First-principles data

compound & symmetry & method & elastic stiffness coefficient c13 [GPa] & elastic stiffness coefficient c33 [GPa] & elastic stiffness coefficient c44 [GPa] & Voigt-Reuss-Hill Poisson ratio ν_VRH & longitudinal sound velocity vl (polycrystalline) [km/s] & shear sound speed (polycrystalline) [km/s] \\
\hline
tetragonal Ca2CsP2Rb & P4mm, no. 99 & GGA-PBEsol & 16.53 & 38.93 & 6.43 & 0.291 & 3.647 & 1.979 \\